First-principles data

Task: estimate the SOGGA result for ZrFeIrIn (F-43m).
Answer: conventional cell volume 252.1 Å³, number of atoms in the cell 16 and volume per atom 15.75 Å³

Q: What does r2SCAN+rVV10 give for Co5Fe (Cmmm)?
A: The cell volume is 130.3 Å³ and the number of formula units Z is 2.

Task: estimate the r2SCAN meta-GGA result for LiBaRhF6 (P312).
Answer: cell volume V 137.1 Å³ and number of atoms in the cell 9

Q: What does DFT (PBEsol) give for GaAl4BAs6 (P3m1)?
A: The volume of the unit cell (Z = 1) is 256.4 Å³.

Q: What does r2SCAN meta-GGA give for K7Mg3Ru2Nb2O12F9 (P4/nmm)?
A: The unit-cell volume is 870.8 Å³ and the number of formula units Z is 2.

Q: What does r2SCAN meta-GGA give for CsCa3O (P4/nmm)?
A: The unit cell volume (10 atoms) is 445.3 Å³ and the volume per atom is 44.53 Å³.

Q: What does r2SCAN+rVV10 give for CuTeSeCl (P21/c)?
A: The unit-cell volume (16 atoms) is 399.2 Å³.

Task: estimate the r2SCAN+rVV10 result for ordered CsTe0.5Se1.5 (P21/c).
Answer: unit cell volume (48 atoms) 1910 Å³

Q: What does PET-OMat-S (machine-learned potential) give for Y4SiGeTe2 (Cmmm)?
A: The unit-cell volume is 436.9 Å³ and the number of atoms in the cell is 16.

Task: estimate the PET-MAD-S 1.6 (machine-learned potential) result for NbMo2C (Cmcm).
Answer: unit cell volume (Z = 4) 215.5 Å³

Task: estimate the r2SCAN meta-GGA result for KNb3O8 (Cmcm).
Answer: conventional cell volume 726.7 Å³ and number of formula units Z 4

Q: What does SevenNet-0 (machine-learned potential) give for ZrTa7Al4C4 (Cm)?
A: The unit cell volume (Z = 2) is 476.2 Å³ and the volume per atom is 14.88 Å³.

Q: What does PET-OMat-S (machine-learned potential) give for W6C5 (C2/m)?
A: The unit cell volume is 243.0 Å³, the number of formula units Z is 2 and the volume per atom is 11.04 Å³.

Q: What does B3LYP give for BaCoF4 (Cmc21)?
A: The unit cell volume is 376.3 Å³ and the number of atoms in the cell is 24.

Task: estimate the r2SCAN+U result for AgV2O6 (P-1).
Answer: conventional cell volume 104.3 Å³ and number of atoms in the cell 9

Task: estimate the r2SCAN meta-GGA result for BaCrO3 (I4/mcm).
Answer: conventional cell volume 240.2 Å³ and number of formula units Z 4

Q: What does r2SCAN+rVV10 give for Tl2SnBr6 (I4/m)?
A: The volume of the conventional unit cell is 563.2 Å³ and the number of atoms in the cell is 18.

Task: estimate the rev-vdW-DF2 result for Cd6SSe2Te3 (P3m1).
Answer: unit cell volume 385.8 Å³, number of atoms in the cell 12 and volume per atom 32.15 Å³

Q: What does HSE06 hybrid DFT give for CaC2N2S2 (C2/c)?
A: The volume of the conventional unit cell is 497.0 Å³, the number of formula units Z is 4 and the volume per atom is 17.75 Å³.

Q: What does HSE06 hybrid DFT give for Lu4N2S2Se (C2/m)?
A: The volume of the conventional unit cell is 370.0 Å³ and the number of formula units Z is 2.

Q: What does r2SCAN meta-GGA give for RbK2FeO5 (I4/mcm)?
A: The cell volume is 627.8 Å³ and the number of formula units Z is 4.

Q: What does SG4 give for Ag4In (I4/m)?
A: The cell volume (10 atoms) is 175.2 Å³.

Task: estimate the HSE06+D3(BJ) result for ordered NbSe0.5S1.5 (Cm).
Answer: unit cell volume 450.8 Å³ and number of atoms in the cell 24

Task: estimate the r2SCAN meta-GGA result for BaRh5Sb3 (Cmcm).
Answer: unit cell volume (36 atoms) 737.3 Å³

Q: What does SCAN give for C15 Au2Pb?
A: The unit cell volume is 505.7 Å³, the number of atoms in the cell is 24 and the volume per atom is 21.07 Å³.

Task: estimate the revPBE result for ScGaAs2O8 (P-4).
Answer: volume of the conventional unit cell (Z = 1) 237.3 Å³ and volume per atom 19.77 Å³

Q: What does DFT (PBEsol) give for BiSb5Ni6 (R32)?
A: The unit cell volume (hexagonal axes) is 618.8 Å³ and the number of atoms in the cell is 36.

Q: What does DFT (PBEsol) give for In2Al3P4Sb (Cm)?
A: The cell volume is 475.3 Å³, the number of formula units Z is 2 and the volume per atom is 23.77 Å³.

Q: What does DFT (PBEsol) give for TeSeO6 (Pnn2)?
A: The unit cell volume (Z = 2) is 189.3 Å³.

Task: estimate the r2SCAN+rVV10 result for CoV2Te6 (C2/m).
Answer: cell volume (18 atoms) 449.6 Å³ and volume per atom 24.98 Å³

Task: estimate the r2SCAN meta-GGA result for HgZrF6 (I41/amd).
Answer: cell volume (Z = 4) 417.9 Å³

Q: What does r2SCAN meta-GGA give for ZrRu4Ga3 (R-3m)?
A: The unit-cell volume (hexagonal axes, Z = 3) is 346.3 Å³.